{"formula": "tetragonal Ge2 Rh2 U1", "sg": "#139", "case": "uniaxially strained by +0.8% along [100]", "xc": "DFT-HSE06", "density of electronic states g(E) within roughly 0.4 eV on either side of the Fermi level [states/eV per atom]": 0.315, "maximum local spin moment [μB]": 2.358}
{"formula": "Ag3PO4", "sg": "P-43n", "xc": "PBE0", "calculated VBM–CBM gap [eV]": 2.51}
{"formula": "monoclinic Mg1 Ni3 P2", "sg": "#12", "xc": "DFT-r2SCAN", "elastic shear modulus [GPa]": 64.8, "Young modulus [GPa]": 171, "negative ratio of transverse to axial strain": 0.32, "ρ_calc [g/cm^3]": 5.83, "incompressibility K [GPa]": 159, "A^U": 0.12}
{"formula": "tetragonal Ca1 Cu1 Sn2 Zn1", "sg": "#119", "xc": "DFT-r2SCAN", "ρ_calc [g/cm^3]": 6.07}
{"formula": "YIr", "sg": "Pnma", "xc": "DFT-r2SCAN", "DOS at E_F [per eV per atom]": 0.24}
{"formula": "hexagonal Au2 Nb1", "sg": "#191", "xc": "LAK", "enthalpy of formation [eV/atom]": -0.03}
{"formula": "monoclinic As2 Ir1 Rh1 Ti2", "sg": "#6", "case": "vacancy on the titanium sublattice, Wyck. 1a, frac. coords. 0 0 0", "xc": "r²SCAN with HSE06 band edges", "E(-3/-4) - E_VBM [eV]": 0.84, "E_CBM - E(-3/-4) [eV]": 0.88}
{"formula": "monoclinic Ba1 Pb4 Sr1 Te6", "sg": "#12", "case": "uniaxially strained by -1.2% along [010]", "xc": "DFT-r2SCAN", "a-axis lattice constant [Å]": 8.187, "b-axis lattice constant [Å]": 13.98, "lattice constant c [Å]": 8.170, "ρ_calc [g/cm^3]": 6.834, "average distance from each atom to its closest neighbor [Å]": 3.247, "minimum first-shell distance around Pb [Å]": 3.205}
{"formula": "cubic Fe2 Mn1 Ni1", "sg": "#225", "case": "with the lattice vectors of Fe2MnPt", "xc": "DFT-HSE06", "net magnetization [Bohr magnetons per atom]": 2.96}
{"formula": "tetragonal P1 Ru2 W1", "sg": "#123", "xc": "DFT-r2SCAN", "W 5d PDOS at E_F (states/eV/W atom)": 0.58, "Ru 4d PDOS at E_F (states/eV/Ru atom)": 0.34, "P 3p PDOS at E_F (states/eV/P atom)": 0.11}
{"formula": "Cu2Au2Si", "sg": "Fmm2", "xc": "DFT-r2SCAN", "bare Drude plasma energy [eV]": 3.85, "minimum unscreened plasma energy over polarizations [eV]": 3.34, "lowest plasmon energy ħω_pl [eV]": 13.03, "solar-weighted absorptance of an optically thick sample [%]": 42, "fraction of daylight transmitted by a 10-nm-thick film [%]": 17, "width of the hyperbolic region [eV]": 0.00}
{"formula": "monoclinic Gd2 O11 Ti4", "sg": "#15", "case": "(100) face, O-terminated, with Gd beneath, from the bulk band edges", "xc": "DFT-HSE06", "surface EA [eV]": 2.90}